| Formula | Space group | Functional | Volume-normalized sum of IR mode intensities from 1800 to 2500 cm⁻¹ [km/mol per Å³] |
|---|---|---|---|
| Zr(CN2)2 | Pbcn | r2SCAN+rVV10 | 146.25 |